First-principles data

r2SCAN meta-GGA predicts that LaNbSn (P4/nmm) has a quadrupole coupling size (Nb) of 9.95 MHz, a highest NQR line (Nb) of 1.66 MHz, a field gradient Vzz (Sn) of -1.57 ×10²¹ V/m² and a field gradient's asymmetry (Sn) of 0.00.
r2SCAN meta-GGA predicts that Y4GaAsS2 (P2/m) has a quadrupole coupling size (As) of 18.0 MHz and a highest NQR line (As) of 9.26 MHz.